DFT results

Within DFT-PBEsol, HfMoCN [I-4m2] is found to have a unit cell volume of 174.8 Å³ and a number of atoms in the cell of 16.
Within MACE-MPA-0+D3(BJ) (machine-learned potential), Li2RbSb [R-3m] is found to have a unit cell volume (hexagonal axes) of 341.7 Å³, a number of atoms in the cell of 12 and a volume per atom of 28.48 Å³.
Within bond-order (force field), wurtzite CdTe is found to have a unit cell volume of 136.4 Å³ and a number of formula units Z of 2.
Within DFT-HSE06, β-PbCsBr3 is found to have a unit cell volume of 412.8 Å³ and a number of formula units Z of 2.
Within MACE-MPA-0 (machine-learned potential), CuAsN2 [I-42d] is found to have a unit cell volume (16 atoms) of 185.5 Å³ and a volume per atom of 11.59 Å³.
InLuO3 [R-3] was studied in SevenNet-0 (machine-learned potential), where its unit cell volume (hexagonal axes, Z = 6) equals 405.2 Å³.
HfHCl [R-3m] was studied in r2SCAN+rVV10, where its unit cell volume (hexagonal axes) equals 261.5 Å³, its number of formula units Z equals 6 and its volume per atom equals 14.53 Å³.
InCdPSe [R3m] was studied in DFT-HSE06, where its unit cell volume (hexagonal axes, 12 atoms) equals 326.6 Å³.
Within DFT-r2SCAN, ZnRhMg [Amm2] is found to have a unit cell volume of 175.0 Å³, a number of atoms in the cell of 12 and a volume per atom of 14.58 Å³.
Within r2SCAN+rVV10, PaCaLi2F8 [I-4] is found to have a unit cell volume (Z = 2) of 297.4 Å³.
Within HSE12s, AlFe2Si [Fm-3m] is found to have a unit cell volume (Z = 4) of 166.5 Å³.
Within DFT-r2SCAN, K2HgMnF6 [Fm-3m] is found to have a unit cell volume (Z = 4) of 654.8 Å³ and a volume per atom of 16.37 Å³.